First-principles data

We ran r2SCAN on LaY3Pd12 (space group P4/mmm, #123) and found that its hyperbolic window width is 0.00 eV and its average interband ε₂ between 800 and 2500 nm is 3.8. We ran r2SCAN on Ag7Ga2Al2 (space group Imm2) and found that its hyperbolic window width is 0.00 eV and its average interband ε₂ between 800 and 2500 nm is 41.